DFT results

r²SCAN run on AlAg₂Y₂ [Immm] finished: Y-4d N(E_F) per eV per Y atom = 1.14, Ag-4d N(E_F) per eV per Ag atom = 0.055, Al-3p N(E_F) per eV per Al atom = 0.45
r²SCAN run on ordered Hg₀.₂₅Zn₀.₇₅Se [Pmn2₁], P atom occupying a Se lattice site (P_Se) (site 1 of 3), on 1 of 16 sublattice sites finished: cell length a = 8.101 Å, b lattice parameter = 7.043 Å, cell parameter along the c axis = 6.733 Å, avg. dopant–NN distance (4 neighbors) = 2.346 Å, change in average atomic volume = -0.999 %
r²SCAN run on AuCaSi [P6̄m2] finished: Ca-3d N(E_F) per eV per Ca atom = 0.26, Au-5d N(E_F) per eV per Au atom = 0.11, Si-3p N(E_F) per eV per Si atom = 0.65
PBEsol run on Au2Cu2Sn [P4/mbm], (100) surface, 6.9 Å film (remark: doubtful) finished: electron work function = 4.25 eV
PBEsol run on Ni₂LaMgP₂ [P3̄m1] (remark: without LO-TO splitting) finished: maximum zone-center phonon frequency (no LO-TO splitting) = 326 cm^-1
HSE06 run on RaAc2O4 [Pnma] finished: computed bandgap energy = 4.51 eV
r2SCAN+rVV10 with HSE06 band edges run on ordered BaSe₀.₅S₀.₅ [R3̄m], K atom occupying a Ba lattice site (K_Ba) (remark: further charges may be stable) finished: unpaired-electron count n_unp at a net charge of 0 = 1, unpaired-electron count n_unp at a net charge of -1 = 0.00
r²SCAN run on RbLaMo2O8 [P4/nnc] (remark: without LO-TO splitting) finished: maximum zone-center phonon frequency (no LO-TO splitting) = 937 cm^-1
r²SCAN run on rock-salt ZnSe finished: imaginary part of the dielectric constant due to interband transitions at 0.5 eV = 0.00, imaginary part of the dielectric constant due to interband transitions at 0.75 eV = 0.00, imaginary part of the dielectric constant due to interband transitions at 1 eV = 0.00, imaginary part of the dielectric constant due to interband transitions at 1.25 eV = 0.00, imaginary part of the dielectric constant due to interband transitions at 1.5 eV = 0.00, imaginary part of the dielectric constant due to interband transitions at 2 eV = 0.04
PBEsol run on Zr₃B₄ [Immm] finished: wavenumber of the lowest-lying optical phonon at the Brillouin zone centre (negative if imaginary) = 190.3 cm^-1
r2SCAN+rVV10 run on NaTlReCl6 [P-31c] finished: electron effective mass m* = 7.30 m_e
PET-OMAD-S (machine-learned potential) run on InAu [P6₃/mmc] finished: c44 = 30.69 GPa, Hill-averaged Poisson ratio = 0.408
r2SCAN+rVV10 run on ZnAl₂Se₄(100)/AlP(100) interface finished: work of separation (WoS) = 1.82 J m⁻², shortest film–substrate distance = 2.25 Å, interface dipole potential step ΔV = 0.588 eV
r²SCAN run on Zr3CoGa3 [C2/m] finished: gallium 4p occupation number per atom = 2.5, E_F-referenced center of mass of the occupied Ga 4p partial DOS = -2.42 eV
r²SCAN run on Ge_Si at the C49-TiSi₂(010)/Si(001) interface, incorporated dose: 0.84x10^14 at/cm2 (remark: an idealized interface; this method failed its lab check) finished: change in n-type Schottky barrier height (doped − undoped) = 0.01 eV
r²SCAN run on Pd₃La₂Ge [Fmmm] finished: density of states at the Fermi level = 0.70 per eV per atom
r2SCAN with HSE06 band edges run on Ag₅YSr₂S₆ [C2/m], F atom occupying a S lattice site (F_S), on the 4i (0.4, 0, 0.27) site finished: emission FWHM at room temperature for electron capture in charge state 0 = 0.35 eV
r2SCAN+rVV10 run on TaSe₃(101̄)/Cu(110) interface finished: work of separation (WoS) = 1.07 J m⁻², shortest film–substrate distance = 2.28 Å, work function of TaSe₃ minus that of Cu = 0.707 eV
r²SCAN run on Co₁₁Sm₃B₄ [P6/mmm] finished: non-4f contribution to the total magnetic moment = 10.17 μB per formula unit, magnetization excluding 4f moments = 0.55 T
HSE06 run on AlInCs₂F₆ [Fm3̄m] finished: volume per atom = 18.8 Å3/atom
HISS run on SnNiMn₂ [P4/mmm] (remark: doubtful: it relaxed to a cell whose proportions differ from the given one's by over 8%) finished: volume per atom = 17.2 Å3/atom
AM05 run on TiHfN₂S [I4mm] finished: wavenumber of the lowest-lying optical phonon at the Brillouin zone centre (negative if imaginary) = 49.74 cm^-1
r²SCAN run on IrLaGeN [P4/nmm] finished: La-site V_zz = -16.9 ×10²¹ V/m², EFG asymmetry (La) = 0.00, La quadrupolar coupling magnitude = 84.2 MHz, maximum lanthanum nuclear quadrupole resonance (NQR) frequency = 18.0 MHz, EFG asymmetry (Ge) = 0.00
r²SCAN run on K₂H₇P₃O₉ [P1̄] finished: bulk modulus B = 19 GPa
PBEsol run on CdLa2SiO6 [R-3] finished: volume per atom = 12.2 Å3/atom
rMS-RPBEl run on EuGe2-type BaSi₂, -0.75% (0001) biaxial strain finished: density of states N(E) averaged over approximately E_F ± 0.2 eV = 0.268 states/eV per atom, mean Fermi velocity ⟨v_F⟩ = 5.636 10⁵ m/s, E_strain = 1.328 meV per atom, mean in-plane normal stress in the tension-positive convention = -1.078 GPa
r2SCAN+rVV10 run on GdO(IO3) [Pca21] finished: average partial charge on gadolinium by Bader partitioning = 2.18 e, average partial charge on iodine by Bader partitioning = 2.73 e, average partial charge on oxygen by Bader partitioning = -1.23 e
HSE06 run on RaScF5 [Cmcm] finished: computed bandgap energy = 7.68 eV
r2SCAN+U run on CoRb₄Si₂O₇ [P1̄] finished: valence-band effective DOS at room temperature = 4.6e+20 cm^-3, spacing between the uppermost valence band and the next one of like spin = 1.07 eV, energy distance to the opposite-spin VBM = 0.97 eV
r2SCAN with HSE06 band edges run on LuRbO₂ [R3̄m], Zr atom occupying a Lu lattice site (Zr_Lu) (remark: further charges may be stable) finished: transition level ε(0/1+) measured from the VBM = 4.38 eV, transition level ε(0/1+) measured down from the CBM = 0.63 eV
HSE06 run on AgSrBaAs [F4̄3m] finished: median optical excitation energy = 1.367 eV
r²SCAN run on BiIn₂Mg₉ [P4/mmm] finished: indium 5s occupation number per atom = 1.7, E_F-referenced center of mass of the occupied In 5s partial DOS = -5.64 eV, indium 5p occupation number per atom = 3.6, E_F-referenced center of mass of the occupied In 5p partial DOS = -2.48 eV, bismuth 6s occupation number per atom = 1.9, E_F-referenced center of mass of the occupied Bi 6s partial DOS = -11.49 eV